When Ba2BiSbO6 (space group C2/m) is calculated with SevenNet-l3i5 (machine-learned potential), the unit-cell volume is 325.0 Å³ and the number of formula units Z is 2.

When In5BAs6 (space group Pm) is calculated with PET-OMAD-S (machine-learned potential), the unit-cell volume is 305.2 Å³ and the number of formula units Z is 1.

When RbKNaP (space group P63mc) is calculated with r2SCAN meta-GGA, the unit-cell volume is 257.4 Å³ and the number of formula units Z is 2.

We ran DFT (PBE) on hcp Hf and found that its unit-cell volume is 44.89 Å³, its number of atoms in the cell is 2 and its volume per atom is 22.44 Å³.

When Sr2Fe2O5 (space group Fdd2) is calculated with r2SCAN+U, the unit-cell volume (72 atoms) is 1018 Å³ and the volume per atom is 14.14 Å³.

We ran r2SCAN meta-GGA on Ba2InAlO5 (space group Imma) and found that its unit-cell volume (36 atoms) is 551.1 Å³.

When Tm6RhCo (space group Pmc21) is calculated with DFT (PBE), the unit-cell volume (Z = 2) is 399.8 Å³.

When Ba2EuReO6 (space group Fm-3m) is calculated with r2SCAN meta-GGA, the unit-cell volume is 614.8 Å³, the number of atoms in the cell is 40 and the volume per atom is 15.37 Å³.

When GaGeCO6 (space group P1) is calculated with r2SCAN+rVV10, the unit-cell volume (72 atoms) is 836.6 Å³.

When Zr3Tc2Ga (space group P4/mmm) is calculated with r2SCAN meta-GGA, the unit-cell volume is 108.1 Å³ and the number of atoms in the cell is 6.

When Y8CN3 (space group R-3m) is calculated with r2SCAN+rVV10, the unit-cell volume (hexagonal axes) is 770.0 Å³ and the number of formula units Z is 3.

When BaRhBi2 (space group Cmcm) is calculated with DFT (PBEsol), the unit-cell volume (Z = 4) is 465.1 Å³.

We ran r2SCAN meta-GGA on La4ZrN5 (space group I4) and found that its unit-cell volume is 344.8 Å³ and its number of formula units Z is 2.

We ran r2SCAN meta-GGA on Ca3Pt3Ga (space group Cmcm) and found that its unit-cell volume (28 atoms) is 612.6 Å³.

We ran r2SCAN+rVV10 on BaMgF4 (space group Cmcm) and found that its unit-cell volume is 333.8 Å³ and its number of atoms in the cell is 24.

We ran optB86b-vdW on CaO2 (space group P63/mmc) and found that its unit-cell volume (Z = 2) is 82.98 Å³.